First-principles data

1. sodium strontium lanthanum selenide (NaSr₂LaSe₄) [P2/m, No. 10]: RS-DDH+SOC computed band gap 2.54 eV
2. magnesium telluride (MgTe) [Cmcm, No. 63]: DFT-HSE06 computed band gap 3.19 eV; vs measured: MgTe (phase not stated): band gap = 3.49 eV
3. CsRu(CN)3 [R3m]: DD-r2SCANH with spin-orbit coupling computed band gap 4.72 eV
4. WPtNi₂ intermetallic [I-4m2, No. 119]: HISS computed band gap 0.00 eV